CoS (space group P42/mnm) was studied in r2SCAN, where its maximum local moment m_max equals 2.12 μB, its saturation magnetisation μ_0M_s equals 0.00 T and its FM stabilisation energy against the most favourable competing order equals -202 meV per magnetic atom. La2EuS4 (space group I-42d, No. 122) was studied in r2SCAN, where its electric field gradient Vzz at La equals 6.92 ×10²¹ V/m², its La quadrupolar asymmetry parameter ηQ equals 0.36, its magnitude of CQ(La) equals 34.5 MHz, its max. NQR freq. (La) equals 7.29 MHz, its electric field gradient Vzz at Eu equals 6.48 ×10²¹ V/m² and its Eu quadrupolar asymmetry parameter ηQ equals 0.00. AlBN2 (space group P-4m2) (+3% biaxial strain in the (110) plane, other dimensions held) was studied in GLLB-SC, where its harmonic mean of the directional hole effective masses equals 0.786 m_0. HfPdAl2 (space group P4/mmm) (on the lattice of HfPdGa2) was studied in SevenNet-0 (machine-learned potential), where its min. optical phonon freq. at Γ (imag. as negative) equals 77.94 cm⁻¹.